First-principles data

TlAcTe$_{2}$ in R$\bar{3}$m by r2SCAN+rVV10 shifted to the HSE06 gap => index of refraction at 589 nm for light polarized perpendicular to the c-axis 3.21, index of refraction along c at a wavelength of 589 nm 3.16
Fr$_{3}$PdH$_{5}$ in P4/mbm by r2SCAN shifted to the HSE06 gap => index of refraction at 589 nm for light polarized perpendicular to the c-axis 1.94, index of refraction along c at a wavelength of 589 nm 1.97
PbTm2S4 in Pnma, orthorhombic by r2SCAN shifted to the HSE06 gap => refractive index n$_{a}$ at 589 nm 2.80, refractive index n$_{b}$ at 589 nm 2.82, index of refraction along c at a wavelength of 589 nm 2.81
La$_{2}$MgVO$_{6}$ in P2$_{1}$/c by r2SCAN+U shifted to the HSE06 gap => refractive index at 589 nm in a direction 4° from the b axis 2.13, refractive index n at 11° from [100] (λ = 589 nm) 2.15, principal index of refraction at λ = 589 nm with vibration direction 25° from c 2.24
BaAu$_{2}$GeTe$_{2}$Se$_{2}$ in C2 by r2SCAN+rVV10 shifted to the HSE06 gap => refractive index n$_{b}$ at 589 nm 3.15, refractive index at 589 nm nearly normal to the ab plane 3.22, refractive index n at 5° from [100] (λ = 589 nm) 3.52
M-type hexaferrite LaFe$_{12}$O$_{19}$ by r2SCAN+U shifted to the HSE06 gap => index of refraction at 589 nm for light polarized perpendicular to the c-axis 2.58, index of refraction along c at a wavelength of 589 nm 2.40
Pu$_{2}$Ti$_{2}$O$_{7}$ in C2/m by r2SCAN shifted to the HSE06 gap => principal index of refraction at λ = 589 nm with vibration direction 39° from c 2.06, principal index of refraction at λ = 589 nm with vibration direction 53° from c 2.09, refractive index at 589 nm in a direction 33° from the b axis 2.11
BaFeBP$_{2}$O$_{9}$ in P$\bar{1}$ by r2SCAN+U shifted to the HSE06 gap => principal index of refraction at λ = 589 nm with vibration direction 13° from c 1.71, refractive index n at 25° from [100] (λ = 589 nm) 1.73, refractive index at 589 nm in a direction 15° from the b axis 1.83